Simulation summary

RuAu intermetallic (space group P-3m1)
functional: r²SCAN+SOC
unit cell volume (Z = 2): 62.25 Å³

Pb7SeBr12 (space group R-3)
functional: r²SCAN+rVV10
volume of the unit cell (hexagonal axes, 60 atoms): 2195 Å³
volume per atom: 36.59 Å³